Computed values

Na2RaSiS4 [I-42m] | r²SCAN+D3(BJ) | volume of the unit cell (Z = 2): 398.4 Å³
CuSnO3 [R-3] | DFT-r2SCAN | volume of the unit cell (hexagonal axes): 339.2 Å³ | number of atoms in the cell: 30